First-principles data

BaBPO5 (P3221)
functional: GW (G0W0 from r²SCAN)
calculated energy band gap: 8.92 eV

CaPt4Sn (F-43m)
functional: r²SCAN
volume per atom: 18.4 A^3/atom

LaScNi2Ga2 (P-3m1), (10-10) facet, slab thickness = 3.7 Å
functional: GGA-PBEsol
WF: 4.40 eV

Ba6BiP2Br3 (C2/m)
functional: r²SCAN+rVV10
volume per atom: 38.8 A^3/atom

Mn8Ir9Au5Al4 (P4/mmm)
functional: r²SCAN
shear modulus: 79 GPa
E-modulus: 206 GPa

cubic GaAs(111)B with a hexagonal MnTe(0001) overlayer
functional: r²SCAN+rVV10 with HSE06 band edges
valence band lineup (MnTe measured from GaAs): -0.745 eV
conduction band lineup (MnTe measured from GaAs): -0.986 eV

N0.5714Si0.4286 glass, Zn_i, site-averaged
functional: HSE
remark: this method missed its lab check in oxides; a learned potential made the glass; only 1 of 6 sites gave a value
vertical transition level (+2 → +1) relative to the valence band maximum: 3.02 eV
EC − Et, vertical transition +2 → +1: 0.89 eV

Ca2Pd3O8 (C2/m), evaluated at temperature T = 600 K
functional: r²SCAN
lattice contribution to the thermal conductivity parallel to a: 5.5 W/(m K)
κL along b: 10 W/(m K)
lattice thermal conductivity along the c axis: 9.8 W/(m K)

WRu4Al3 (I4/mmm), (100) facet, slab thickness = 10.6 Å
functional: r²SCAN
calculated energy band gap: 0.00 eV

C16H18Br2N2NiO2S4 (P-1)
functional: r²SCAN+rVV10
width of the fully spin-polarized energy window below the VBM: 0.90 eV
CBM offset between the two spin channels: 0.01 eV

CuHg2AlSe4 (I-4), neutral Hg vacancy, site 2c at 0 0.5 0.25, Hg-rich
functional: r²SCAN+rVV10
energy of formation with atoms fixed at their unrelaxed positions: 1.67 eV
ΔM_net: 0.0 μB

YPdP (P63/mmc)
functional: HSE
remark: without LO-TO splitting
top zone-centre optical mode: 307 cm⁻¹

CaPbCu4O6 (Pmm2)
functional: WC
D(E) averaged from about 0.4 eV below to about 0.4 eV above EF: 0.331 states/eV per atom

Ag2NiMn2S6 (C2/m)
functional: r²SCAN
E_hull: 39 meV per atom
cohesive energy per atom: 3.68 eV per atom
ρ_calc: 4.39 g cm⁻³

K3Na2LiTeO6 (Cc)
functional: r²SCAN
conduction-band effective mass along the [10−1] axis: 0.47 m0
me* perpendicular to that axis: 0.48 m0

La3Te4 (I-43d)
functional: r²SCAN+rVV10
electronic density of states at the Fermi level N(EF): 0.89 per eV per atom

Ba3Fe2Sc2As2O5 (I4/mmm), double counting: following, bands: pbesol, kelvin: 600
functional: PBEsol+DMFT at 600 K, paramagnetic
DMFT bandgap Eg in the PM phase: 0.0 eV
long-lived local magnetic moment (DMFT): 3.40 μB
DMFT local moment μ_loc (instantaneous): 3.51 μB

Cs2Ce3S6 (C2/m)
functional: r²SCAN+rVV10
plasma energy ħω_p: 0.25 eV
r.m.s. Fermi speed: 0.20 ×10⁵ m/s
λ × ρ0: 183 ×10⁻¹⁶ Ω m²
smallest intraband plasma frequency: 0.02 eV
plasma frequency along the direction where it is highest: 0.30 eV
electrical resistivity times electron mean free path (ρ·λ) for transport along the best axis: 122 ×10⁻¹⁶ Ω m²

hafnium zirconate (Pc), nearest-neighbor La_Hf–Si_Hf pair, ordered mixed crystal
functional: r²SCAN
remark: La_Hf–Si_Hf(-1) can rearrange into a lower defect; some electrons of La_Hf–Si_Hf(-3) may be the host's own
charge-state transition level (1-/3-) referenced to the VBM: 4.52 eV

M'-yttrium orthotantalate (P2/c), Ta_Y
functional: r²SCAN with HSE06 band edges
luminescence band width at 300 K for capture of a hole by the defect with charge +1: 0.62 eV

SnSe on SnSe2
functional: r²SCAN+rVV10 with HSE06 band edges
remark: unreliable, as it has next to no gap
conduction band lineup (SnSe measured from SnSe2): 1.33 eV

K2CaCu2Cl6 (C2/m)
functional: r²SCAN+rVV10 shifted to the HSE06 gap
E_onset (direct absorption, α = 1/μm): 4.45 eV
calculated absorption onset relative to the band gap: 0.29 eV
E_onset (direct absorption, α = 10/μm): 4.94 eV
direct-transition absorption coefficient α(589 nm): 0.00 per μm
ideal solar cell efficiency η (thickness L = 0.5 μm, direct absorption): 0.0 %

SmFe2C2 (I4/mmm), ε_biax = +3% in the (100) plane
functional: GGA-PBEsol
c-axis lattice parameter: 10.17 angstrom
ρ_calc: 7.886 g cm⁻³
average nearest-neighbour interatomic distance: 2.103 angstrom
smallest first-neighbour distance of iron: 1.884 angstrom
largest Fe–ligand distance in the first coordination shell: 1.935 angstrom
strain component in the direction normal to (100): -1.487 %

α-BeCl2 (Ibam), electrons
functional: r²SCAN with spin–orbit coupling
absolute Seebeck coefficient S(T = 900 K) at doping level N = 1e+18 cm⁻³: -606 μV/K
absolute Seebeck coefficient S(T = 900 K) at doping level N = 1e+19 cm⁻³: -409 μV/K
absolute Seebeck coefficient S(T = 900 K) at doping level N = 1e+20 cm⁻³: -227 μV/K
absolute Seebeck coefficient S(T = 900 K) at doping level N = 1e+21 cm⁻³: -102 μV/K

LiSrTa2O6(OH) (Ama2)
functional: r²SCAN with spin–orbit coupling
valence-band spin splitting: 0.00 meV
CB spin splitting: 0.00 meV

HP2-silicon(IV) sulfide (P21/c), P_S, 4e site (0.41, 0.14, 0.58)
functional: r²SCAN with HSE06 band edges
charge-state transition level (1+/0) referenced to the VBM: 0.71 eV
charge-state transition level (1+/0) under the CBM: 3.15 eV
charge-state transition level (0/1-) referenced to the VBM: 2.20 eV
charge-state transition level (0/1-) under the CBM: 1.66 eV

LaPdAs (P63/mmc), (11-24) facet
functional: r²SCAN
specific surface energy: 1.03 J m⁻²

Sr2Au8Bi (C2/m)
functional: r²SCAN
heat of formation: -0.43 eV per atom

TaNi6Sn (P4/mmm)
functional: r²SCAN
DOS at EF with SOC: 0.51 per eV per atom

TiCoNi2Al2, film with its surfaces parallel to the (010) planes, film thickness ~12 Å, plane indexed on the ordered lattice, Cu replacing the outermost Al atoms
functional: HSE
D(E) averaged from about 0.2 eV below to about 0.2 eV above EF: 0.412 states/eV per atom

K3Ag3Sb2 (R-3m)
functional: PET-OMat-S+D3(BJ) (machine-learned potential)
VRH shear modulus G: 9.81 GPa
Young's modulus (Voigt–Reuss–Hill average): 25.81 GPa
elastic stiffness coefficient c11: 40.06 GPa
elastic stiffness coefficient c12: 13.55 GPa
elastic stiffness coefficient c13: 15.08 GPa
elastic stiffness coefficient c33: 42.52 GPa

MgNiAl9 (P63/mmc)
functional: r²SCAN
bulk modulus: 80 GPa